r2SCAN predicts that BaAg6Zn6 [Immm] has a unit cell volume (26 atoms) of 466.2 Å³ and a volume per atom of 17.93 Å³.
GFN1-xTB (tight binding) gives Ga3AlO6 [R3] a unit cell volume (hexagonal axes, 30 atoms) of 309.9 Å³ and a volume per atom of 10.33 Å³.
r2SCAN predicts that LaTcSi3 [I4mm] has a unit cell volume of 186.8 Å³ and a number of formula units Z of 2.
r2SCAN predicts that ditantalum hydride [P4_2] has a unit cell volume (12 atoms) of 155.8 Å³.
HSE06+D3(BJ) gives ZrMoS4 [Cm] a unit cell volume of 221.2 Å³ and a number of atoms in the cell of 12.
r2SCAN predicts that Ba4Pt7Si2 [R-3m] has a unit cell volume (hexagonal axes, Z = 3) of 885.7 Å³ and a volume per atom of 22.71 Å³.
r²SCAN+rVV10 predicts that PbBiTe4 [P2/m] has a unit cell volume (6 atoms) of 202.4 Å³ and a volume per atom of 33.74 Å³.
r2SCAN predicts that Co2Pt5Ir3Si5 [R3m] has a unit cell volume (hexagonal axes) of 693.2 Å³ and a number of formula units Z of 3.
PET-MAD-S 1.6 (machine-learned potential) gives In4Al4SbAs7 [R3m] a unit cell volume (hexagonal axes) of 1262 Å³ and a number of formula units Z of 3.
MACE-MPA-0 (machine-learned potential) gives Hf3VCN2 [I4mm] a unit cell volume (Z = 2) of 176.8 Å³.
PBEsol predicts that Eu3MgSe2Te2 [R3m] has a unit cell volume (hexagonal axes) of 671.1 Å³ and a number of formula units Z of 3.
PBEsol gives K4NaCl5 [Immm] a unit cell volume of 575.7 Å³ and a number of atoms in the cell of 20.
r2SCAN predicts that rubidium hydrogen sulfide [R3m] has a unit cell volume (hexagonal axes) of 239.1 Å³ and a number of formula units Z of 3.
LDA gives C20H8I2Mn2O8S2 [P-1] a unit cell volume of 531.3 Å³, a number of formula units Z of 1 and a volume per atom of 12.65 Å³.
r2SCAN predicts that LiMgScTeSe2 [R3m] has a unit cell volume (hexagonal axes, Z = 3) of 438.7 Å³.
LDA gives CdSiSb2 [R3m] a unit cell volume (hexagonal axes) of 358.2 Å³, a number of atoms in the cell of 12 and a volume per atom of 29.85 Å³.